Sc3Ni20B6 (space group Fm-3m)
functional: r²SCAN
one-dimensional rms displacement of Sc atoms at 298 K: 0.069 Å
one-dimensional rms displacement of Ni atoms at 298 K: 0.066 Å
one-dimensional rms displacement of B atoms at 298 K: 0.074 Å

Sr₄IrO₆ (space group R3̄c)
functional: r²SCAN
one-dimensional rms displacement of Sr atoms at 298 K: 0.080 Å
one-dimensional rms displacement of Ir atoms at 298 K: 0.058 Å
one-dimensional rms displacement of O atoms at 298 K: 0.086 Å

kagome Fe₃Sn₂ (space group R3̄m)
functional: r²SCAN
one-dimensional rms displacement of Fe atoms at 298 K: 0.088 Å
one-dimensional rms displacement of Sn atoms at 298 K: 0.086 Å

BaMn2Sn2 (space group I4/mmm)
functional: r²SCAN
one-dimensional rms displacement of Ba atoms at 298 K: 0.099 Å
one-dimensional rms displacement of Mn atoms at 298 K: 0.112 Å
one-dimensional rms displacement of Sn atoms at 298 K: 0.102 Å